Computed values

When BaMgAg₂In (I4̄m2, No. 119) is calculated with DFT (r2SCAN), the interband contribution to ε2 at 0.5 eV is 71, the interband contribution to ε2 at 0.75 eV is 52, the interband contribution to ε2 at 1 eV is 41, the interband contribution to ε2 at 1.25 eV is 27, the interband contribution to ε2 at 1.5 eV is 18 and the interband contribution to ε2 at 2 eV is 7.5.
We ran DFT (r2SCAN) on BaPtSn4 (Cmcm) and found that its interband contribution to ε2 at 0.5 eV is 89, its interband contribution to ε2 at 0.75 eV is 59, its interband contribution to ε2 at 1 eV is 40, its interband contribution to ε2 at 1.25 eV is 32, its interband contribution to ε2 at 1.5 eV is 29 and its interband contribution to ε2 at 2 eV is 20.
When InGa₂ (I4/mmm, No. 139) is calculated with DFT (r2SCAN), the interband contribution to ε2 at 3 eV is 4.5 and the interband contribution to ε2 at 5 eV is 0.99.
When V₃Rh (Immm, No. 71) is calculated with DFT (r2SCAN), the interband contribution to ε2 at 0.5 eV is 119, the interband contribution to ε2 at 0.75 eV is 80, the interband contribution to ε2 at 1 eV is 62, the interband contribution to ε2 at 1.25 eV is 49, the interband contribution to ε2 at 1.5 eV is 43 and the interband contribution to ε2 at 2 eV is 30.
When TiTa₂V₂B₆ (Cmmm, No. 65) is calculated with DFT (r2SCAN), the interband contribution to ε2 at 3 eV is 17 and the interband contribution to ε2 at 5 eV is 11.
We ran DFT (r2SCAN) on PdPtBi (C2/m, No. 12) and found that its interband contribution to ε2 at 0.5 eV is 63, its interband contribution to ε2 at 0.75 eV is 48, its interband contribution to ε2 at 1 eV is 44, its interband contribution to ε2 at 1.25 eV is 36, its interband contribution to ε2 at 1.5 eV is 29 and its interband contribution to ε2 at 2 eV is 19.
We ran DFT (r2SCAN) on Sc₃NiPt₂ (P3̄m1, No. 164) and found that its interband contribution to ε2 at 3 eV is 6.2 and its interband contribution to ε2 at 5 eV is 16.
We ran DFT (r2SCAN) on Ti₃Mn₂Rh (P4/mmm, No. 123) and found that its interband contribution to ε2 at 3 eV is 26 and its interband contribution to ε2 at 5 eV is 12.
We ran DFT (r2SCAN) on Mg₃Ag₇Zn₂ (I4/mmm, No. 139) and found that its interband contribution to ε2 at 3 eV is 6.2 and its interband contribution to ε2 at 5 eV is 2.9.
We ran DFT (r2SCAN) on V5Ru6Ir (Immm) and found that its interband contribution to ε2 at 0.5 eV is 68, its interband contribution to ε2 at 0.75 eV is 61, its interband contribution to ε2 at 1 eV is 53, its interband contribution to ε2 at 1.25 eV is 48, its interband contribution to ε2 at 1.5 eV is 50 and its interband contribution to ε2 at 2 eV is 50.
When Sr₄GaGe₃ (Pmm2, No. 25) is calculated with DFT (r2SCAN), the interband contribution to ε2 at 3 eV is 11 and the interband contribution to ε2 at 5 eV is 5.5.
We ran DFT (r2SCAN) on Ca2Pd4CuGa3 (P-4m2) and found that its interband contribution to ε2 at 0.5 eV is 91, its interband contribution to ε2 at 0.75 eV is 48, its interband contribution to ε2 at 1 eV is 37, its interband contribution to ε2 at 1.25 eV is 31, its interband contribution to ε2 at 1.5 eV is 20 and its interband contribution to ε2 at 2 eV is 12.
When MgAg₆Ga (P1̄, No. 2) is calculated with DFT (r2SCAN), the interband contribution to ε2 at 0.5 eV is 110, the interband contribution to ε2 at 0.75 eV is 75, the interband contribution to ε2 at 1 eV is 49, the interband contribution to ε2 at 1.25 eV is 28, the interband contribution to ε2 at 1.5 eV is 16 and the interband contribution to ε2 at 2 eV is 7.4.
When Ta₅Nb₂Ni₆ (R3̄m, No. 166) is calculated with DFT (r2SCAN), the interband contribution to ε2 at 3 eV is 18 and the interband contribution to ε2 at 5 eV is 13.
We ran DFT (r2SCAN) on Li2PaPt2 (R-3m) and found that its interband contribution to ε2 at 3 eV is 13 and its interband contribution to ε2 at 5 eV is 9.8.
We ran DFT (r2SCAN) on Sr₃IrC₄ (C2/m, No. 12) and found that its interband contribution to ε2 at 3 eV is 7.5 and its interband contribution to ε2 at 5 eV is 3.3.